When ordered Hf₀.₅Zr₀.₅O₂ [Pmmn, No. 59] is calculated with GGA-PBEsol, the unit-cell volume (12 atoms) is 131.3 Å³.
We ran PBE+U on CdNi2O4 [I41/amd] and found that its unit-cell volume (28 atoms) is 321.2 Å³.
We ran HSE on NiTa₃W₂ [Cm, No. 8] and found that its unit-cell volume (12 atoms) is 194.7 Å³.
When InBN₂ [P3m1, No. 156] is calculated with rev-vdW-DF2, the unit-cell volume is 79.85 Å³ and the number of formula units Z is 2.
We ran PBE+D3(BJ) on CSi3O8 [Cmmm] and found that its unit-cell volume is 182.6 Å³, its number of atoms in the cell is 24 and its volume per atom is 7.608 Å³.
We ran EAM (force field) on B2 cobalt monoaluminide [Pm3̄m, No. 221] and found that its unit-cell volume is 21.88 Å³, its number of atoms in the cell is 2 and its volume per atom is 10.94 Å³.
We ran r²SCAN+D3(BJ) on InAuF₅ [P4/n, No. 85] and found that its unit-cell volume is 209.0 Å³ and its number of formula units Z is 2.
We ran DFT-LDA on RhCuO₂ [R3̄m, No. 166] and found that its unit-cell volume (hexagonal axes, Z = 3) is 134.2 Å³.
We ran GGA-PBEsol on Cu₄SrBaO₄ [I4̄m2, No. 119] and found that its unit-cell volume is 308.0 Å³ and its number of atoms in the cell is 20.
When Nb₃C₄ [Immm, No. 71] is calculated with r²SCAN, the unit-cell volume is 146.3 Å³ and the number of atoms in the cell is 14.
We ran GGA-PBEsol on AlGa₂InAs₄ [Pm, No. 6] and found that its unit-cell volume (8 atoms) is 193.7 Å³.
We ran GGA-PBEsol on RhFeLa₂O₆ [R3̄, No. 148] and found that its unit-cell volume (hexagonal axes) is 358.5 Å³, its number of atoms in the cell is 30 and its volume per atom is 11.95 Å³.
We ran SevenNet-l3i5 (machine-learned potential) on ScInAlN3 [Imm2] and found that its unit-cell volume is 133.1 Å³ and its number of formula units Z is 2.
When RuW₅Ta₆ [Immm, No. 71] is calculated with r²SCAN+rVV10, the unit-cell volume is 395.3 Å³, the number of atoms in the cell is 24 and the volume per atom is 16.47 Å³.
We ran r²SCAN+rVV10 on CrNaON [I2₁2₁2₁, No. 24] and found that its unit-cell volume (16 atoms) is 207.8 Å³ and its volume per atom is 12.99 Å³.
When Pd4Au3Ga [P4/mmm] is calculated with r²SCAN+rVV10, the unit-cell volume is 124.6 Å³ and the number of atoms in the cell is 8.